crystal  symmetry  method  result
Cu4Zn2Si2Se5S3  P1  DFT-r2SCAN  cell volume (16 atoms) 318.0 Å³
ZnGaSbTe  Cm  r²SCAN+rVV10  unit-cell volume (24 atoms) 680.2 Å³
Sc4AgMg2In  R-3m  DFT-PBEsol  volume of the unit cell (hexagonal axes, Z = 3) 509.2 Å³; volume per atom 21.22 Å³
Cu2SnSiP4  I-4  PET-OMat-S (machine-learned potential)  volume of the unit cell 315.9 Å³; number of atoms in the cell 16; volume per atom 19.74 Å³
CaSnSe2  R-3m  DFT-PBE  unit cell volume (hexagonal axes, 12 atoms) 332.0 Å³; volume per atom 27.67 Å³
ThSi2-type yttrium disilicide  -  r²SCAN-L  volume of the unit cell (12 atoms) 228.7 Å³
ZrGe2S5Te  Cm  vdW-DF3-opt1  cell volume (18 atoms) 407.4 Å³; volume per atom 22.63 Å³
ZnS  P3m1  SevenNet-0 (machine-learned potential)  unit cell volume (Z = 8) 324.1 Å³
SrTaNO2  Ima2  DFT-PBEsol  unit cell volume 260.0 Å³; number of formula units Z 4
NbMo3N4  P-6m2  DFT-r2SCAN  volume of the unit cell 81.85 Å³; number of atoms in the cell 8; volume per atom 10.23 Å³
La2Fe2O3S2  I4/mmm  DFT-HSE06  cell volume 295.2 Å³; number of atoms in the cell 18
metallic silver  Fm-3m  RPBE  volume of the conventional unit cell 74.68 Å³; number of atoms in the cell 4